First-principles data

[DFT-PBEsol] orthorhombic TiPtSi in Pnma, #62: unit-cell volume (Z = 4) = 174.5 Å³
[r2SCAN+U] Li3CrF6 in Pna21: unit-cell volume = 395.6 Å³, number of formula units Z = 4
[r2SCAN+D3(BJ)] rhombohedral C₄Cl₃CoO₄Si in R3, #146: unit-cell volume (hexagonal axes, 39 atoms) = 732.8 Å³
[DFT (r2SCAN)] orthorhombic MgAuAl in Pnma, #62: unit-cell volume (Z = 4) = 215.8 Å³, volume per atom = 17.98 Å³
[CHGNet 0.3.0 (machine-learned potential)] InGaTe2 in I4/mcm: unit-cell volume = 508.2 Å³, number of atoms in the cell = 16
[r2SCAN+rVV10] In2Te2S in C2/m: unit-cell volume (20 atoms) = 695.2 Å³, volume per atom = 34.76 Å³
[DFT (r2SCAN)] rhombohedral Mg₂CdZn₄O₇ in R3m, #160: unit-cell volume (hexagonal axes) = 522.0 Å³, number of atoms in the cell = 42
[DFT-PBEsol] tetragonal Pd₆PTe₂ in I4mm, #107: unit-cell volume = 318.2 Å³, number of atoms in the cell = 18